First-principles data

We ran GGA-PBEsol on potassium yttrium oxide (KYO₂) [P6₃/mmc] and found that its conventional cell volume (Z = 2) is 125.9 Å³. We ran r²SCAN on vanadium cobalt arsenide (VCoAs₂) [P-3m1] and found that its conventional cell volume is 60.16 Å³, its number of atoms in the cell is 4 and its volume per atom is 15.04 Å³. We ran LDA on InHCl [I4/mmm] and found that its conventional cell volume (12 atoms) is 259.9 Å³. We ran GGA-PBEsol on cadmium telluride (CdTe) and found that its conventional cell volume is 273.2 Å³ and its number of atoms in the cell is 8. When tungsten rhenium boride (WRe₂B₆) [Cmcm] is calculated with r²SCAN, the conventional cell volume (36 atoms) is 331.6 Å³. We ran SevenNet-l3i5 (machine-learned potential) on AgK₂OI [P4/mmm] and found that its conventional cell volume (5 atoms) is 140.7 Å³. When magnesium vanadium oxide (MgV₃O₇) [Pnma] is calculated with r2SCAN+U, the conventional cell volume (Z = 4) is 526.7 Å³ and the volume per atom is 11.97 Å³. We ran r²SCAN on LaGeBi [Cmcm] and found that its conventional cell volume is 345.4 Å³ and its number of formula units Z is 4.